Compound  Space group  System  Method  Result
monoclinic PaRb₂F₇(111̄) surface  No. 15  -  DFT-r2SCAN  surface energy 0.24 J/m²
monoclinic CdMgCa₂Sr₂P₄  No. 8  uniaxial strain ε = -1% along [100]  DFT-r2SCAN  hole mass (harmonic mean over directions) 0.467 m_e; energy relative to the unstrained cell 0.561 meV/atom; uniaxial stress, positive in tension -0.696 GPa